| crystal | symmetry | case | method | remark | result |
|---|---|---|---|---|---|
| hexagonal BaHOBr | P63mc, No. 186 | - | MGGAC | doubtful | direction-averaged hole mass mh (harmonic mean) 3.971 m₀ |
| glassy Ge30Te22Se48 (at.%) | - | - | r2SCAN+rVV10 | a learned potential made the glass | ε∞ 8.59; static dielectric constant 14.3 |
| monoclinic CsSrCrO4 | P21/m, No. 11 | - | r2SCAN+U | - | first-neighbor distance r(Cr–O) 1.70 Å; first-neighbor distance r(Sr–O) 2.51 Å; first-neighbor distance r(Cs–O) 3.13 Å |
| monoclinic La6Ge2SbTe3 | C2/m, No. 12 | - | r2SCAN+rVV10 | - | band center ε_4p − EF of occupied Ge states -1.24 eV; 5s orbital population per Sb atom (occupied states) 1.5; band center ε_5s − EF of occupied Sb states -9.08 eV; 5p orbital population per Sb atom (occupied states) 3.7; band center ε_5p − EF of occupied Sb states -2.19 eV; 5s orbital population per Te atom (occupied states) 1.6 |
| cubic trichromium silicide | Pm-3n, No. 223 | biaxial ε∥ = -2.4%, (110) plane | HSE06 | - | wavenumber of the lowest-lying optical phonon at the Brillouin zone centre (negative if imaginary) 226.8 cm⁻¹ |
| orthorhombic TiW | Amm2, No. 38 | - | r2SCAN | - | a-axis resistivity at 300 K 34 μΩ·cm; 300 K resistivity in the b direction 22 μΩ·cm; c-axis resistivity at 300 K 31 μΩ·cm |
| delafossite AgAlO2 | R-3m | - | r2SCAN | - | crystal density 6.29 g/cc; decomposition energy (negative if stable) -59 meV per atom; crystal binding energy relative to isolated atoms 5.22 eV atom⁻¹ |
| C6H6CuN8O4 | P21/c | - | r2SCAN+rVV10 | - | average Bader charge of Cu 1.20 e; average Bader charge of C 1.06 e; average Bader charge of O -1.24 e; average Bader charge of N -0.45 e; average Bader charge of H 0.17 e |